DFT results

r²SCAN+D3(BJ) predicts that KH in Fm-3m has a volume of the conventional unit cell of 174.3 Å³ and a number of formula units Z of 4.
SevenNet-l3i5 (machine-learned potential) predicts that triclinic Ir₆NiPdPt₄ in P-1 has a cell volume V of 176.8 Å³, a number of formula units Z of 1 and a volume per atom of 14.74 Å³.
r²SCAN gives monoclinic Al₅CaP₃ in Pm a unit cell volume (72 atoms) of 1467 Å³.
r²SCAN predicts that orthorhombic BCo₂Fe₂Sm in Cmm2 has a unit cell volume (Z = 4) of 314.6 Å³.
r²SCAN predicts that tetragonal AlCo₄Sc₅ in P4/mmm has a conventional cell volume (10 atoms) of 163.8 Å³.
GGA-PBEsol predicts that cubic CoPt in Pm-3m has a unit cell volume (Z = 1) of 26.14 Å³ and a volume per atom of 13.07 Å³.
r²SCAN gives orthorhombic FeNNi₇ in Pmma a unit-cell volume of 187.6 Å³, a number of formula units Z of 2 and a volume per atom of 10.42 Å³.
r²SCAN+rVV10 gives orthorhombic I₂Pb in Pmma a unit-cell volume of 514.8 Å³ and a number of atoms in the cell of 12.